DFT results

romarchite (OSn) / r2SCAN+rVV10 / unit cell volume 68.64 Å³ / number of formula units Z 2
monoclinic Ag2HgSe2 (P2_1/c) / r²SCAN / unit cell volume (10 atoms) 230.2 Å³ / volume per atom 23.02 Å³
monoclinic Cd3KLiO4 (Cm) / PBEsol / unit cell volume 270.6 Å³ / number of formula units Z 2
monoclinic C4TaTiV2 (C2/m) / PBEsol / unit cell volume (16 atoms) 153.7 Å³
monoclinic Cs2F8MnV (P2/c) / PBE+U / unit cell volume 422.9 Å³ / number of atoms in the cell 24
tetragonal CsHf6Te2 (I4/mmm) / r2SCAN+rVV10 / unit cell volume 458.5 Å³ / number of atoms in the cell 18 / volume per atom 25.47 Å³
monoclinic GaSb2Sc (P2/m) / r2SCAN+rVV10 / unit cell volume (8 atoms) 213.3 Å³ / volume per atom 26.66 Å³
cubic Cd2RhV (Fm-3m) / PBE (remark: doubtful) / unit cell volume 270.4 Å³ / number of formula units Z 4
BeSO4 (I-4) / r²SCAN / unit cell volume 139.6 Å³ / number of formula units Z 2
C6Cl6 (P21/c) / r2SCAN+rVV10 / unit cell volume 428.3 Å³ / number of atoms in the cell 24
orthorhombic MgNi5 (Cmmm) / r²SCAN / unit cell volume (12 atoms) 135.9 Å³
orthorhombic As3Be4PRa2 (Amm2) / HSE06 / unit cell volume 399.8 Å³ / number of formula units Z 2 / volume per atom 19.99 Å³
RbPaO3 (Fd-3m) / r2SCAN+rVV10 / unit cell volume 1524 Å³ / number of formula units Z 16
rhombohedral Ni4Sb3Te5 (R3) / r²SCAN / unit cell volume (hexagonal axes, Z = 3) 768.6 Å³
hexagonal Ag12AlGa5 (P-62m) / PBEsol / unit cell volume (Z = 1) 292.4 Å³
monoclinic H8N2O8S2 (P2_1/c) / r2SCAN+rVV10 / unit cell volume (Z = 2) 360.4 Å³ / volume per atom 9.010 Å³
rhombohedral CoNi2Pd (R3m) / PET-OMat-S (machine-learned potential) / unit cell volume (hexagonal axes, 12 atoms) 145.2 Å³
orthorhombic AlGa2NiRh2Ti3 (Amm2) / PBEsol / unit cell volume (18 atoms) 257.0 Å³
cubic TiW3 (Pm-3n) / MS-B86bl / unit cell volume 128.2 Å³ / number of atoms in the cell 8 / volume per atom 16.02 Å³
tetragonal AgGdOSe (I4_1md) / PBEsol / unit cell volume 303.6 Å³ / number of formula units Z 4
monoclinic Al6HfZn3Zr2 (C2/m) / PET-MAD-S 1.6 (machine-learned potential) / unit cell volume (Z = 2) 396.6 Å³ / volume per atom 16.52 Å³
YNiC (P42/mmc) / r²SCAN / unit cell volume 90.60 Å³ / number of atoms in the cell 6
trigonal CuGaS2 (P3m1) / SevenNet-0 (machine-learned potential) / unit cell volume (Z = 1) 77.56 Å³ / volume per atom 19.39 Å³
rhombohedral N3ScW (R3c) / r²SCAN / unit cell volume (hexagonal axes) 346.5 Å³ / number of formula units Z 6
Cs6Sn2Bi5Sb (P1) / PET-MAD-S 1.6 (machine-learned potential) / unit cell volume (Z = 1) 672.0 Å³
orthorhombic C3Si2Ta (Imm2) / PBE / unit cell volume (12 atoms) 140.9 Å³
tetragonal Al4RhScSn (P4/mmm) / PBEsol / unit cell volume (Z = 1) 123.5 Å³
rock-salt RbCl (Fm-3m) / r²SCAN / unit cell volume (8 atoms) 288.9 Å³
monoclinic C2Mo3V (Pc) / PET-OMAD-S (machine-learned potential) / unit cell volume 141.7 Å³ / number of formula units Z 2
B2 RuZr / HSE06 / unit cell volume (Z = 1) 34.28 Å³ / volume per atom 17.14 Å³
tetragonal Hg3Se4Zn (I-42m) / Stillinger-Weber (force field) / unit cell volume 427.5 Å³ / number of formula units Z 2 / volume per atom 26.72 Å³
cubic InMo4Ti (F-43m) / MS-B86bl / unit cell volume (Z = 4) 411.9 Å³